First-principles data

Formula & Space group & System & Method & Remark & Result & lab value \\
\hline
CrTiAsO6 & P-31c & - & r2SCAN+U & - & rms displacement along one axis at 298 K (Cr) 0.054 Å; rms displacement along one axis at 298 K (Ti) 0.063 Å; rms displacement along one axis at 298 K (As) 0.053 Å; rms displacement along one axis at 298 K (O) 0.064 Å & - \\
Mn$_{7}$GeN$_{2}$ & P4/mmm & - & r²SCAN & - & electrons per atom (filled shells, N 2p) 4.4; band centre from the Fermi level (filled shells, N 2p) -6.24 eV & - \\
Sc$_{4}$WRu$_{5}$ & P4/mmm & - & r²SCAN & - & shear modulus 77.5 GPa; Young's modulus 202 GPa; Poisson ratio 0.30; density 9.02 g/cm³; hydrostatic bulk modulus 171 GPa; universal anisotropy index 0.20 & - \\
Ba$_{2}$Cu$_{2}$O$_{5}$ & Pna2$_{1}$ & at 300 K & r²SCAN & - & frequency below which heat is carried in 100 nm grains (50%) 44 cm-1; frequency below which heat is carried in 100 nm grains (90%) 158 cm-1 & - \\
K$_{2}$MgPuO$_{6}$ & Fm$\bar{3}$m & - & r2SCAN shifted to the HSE06 gap & - & direct absorption at 589 nm 0.00 per μm; efficiency of an ideal solar cell 0.5 μm thick by direct absorption 5.3 % & - \\
GaAl$_{5}$P$_{6}$ & P$\bar{4}$m2 & at 4 GPa & GW (G0W0@HSE06) & - & computed band gap 2.4 eV & - \\
Cu$_{2}$C$_{2}$N$_{3}$H$_{2}$Br$_{2}$ & C2/c & - & r²SCAN & - & hole mass (normal to the bc plane) 5.1 m_e; hole mass (along c) 16 m_e; hole mass (along b) 35 m_e & - \\
Li3Cr2ZrS6 & C2/m & - & r²SCAN & - & mean Bader basin volume (Li) 3.6 Å³; mean Bader basin volume (Cr) 10.3 Å³; mean Bader basin volume (Zr) 12.2 Å³; mean Bader basin volume (S) 26.5 Å³ & - \\
SrCa$_{2}$F$_{7}$ & Cm & - & HSE06 & - & sizes of the largest moments within atomic spheres (F) 0.68 μB & - \\
α-Mg$_{2}$V$_{2}$O$_{7}$ & - & - & r²SCAN & - & energy above hull 0.0 meV/atom; cohesive energy 5.75 eV/atom; density 3.39 g/cm³ & Mg2V2O7 (triclinic, P-1): density = 3.1 g/cm³ \\
non-crystalline La$_{0.57}$Si$_{0.31}$Al$_{0.06}$Y$_{0.06}$O$_{1.026}$N$_{0.419}$ & - & - & r²SCAN & a learned potential made the glass & static dielectric constant 20.524 & - \\
monoclinic ZrO$_{2}$ & P2$_{1}$/c & Ca–La defect pair (CaZr–LaZr) & HSE06 & the host may rearrange around Ca_Zr–La_Zr(+2); another spin is within 0.1 eV & net spin moment (charge +2) 1 μB & - \\
ordered Cs$_{0.5}$Na$_{0.5}$ZnAs$_{0.5}$P$_{0.5}$ & P4mm & 1 + 1 superlattice & r²SCAN & - & formation energy -0.5 eV/atom & - \\
V$_{4}$O$_{9}$ & C2/m & - & r2SCAN+U & - & formation energy -2.4 eV/atom & - \\
cubic La$_{2}$O$_{3}$(110)/InP(110) stack & - & - & r2SCAN+rVV10 & - & work of separation 1.30 J/m²; shortest distance across 2.12 Å; interface dipole -2.67 eV & - \\
Fe$_{6}$CoPt$_{2}$Ni & P4mm & (110) surface, 7.7 Å film & HSEsol & - & magnetic moment 2.2 μB/atom & - \\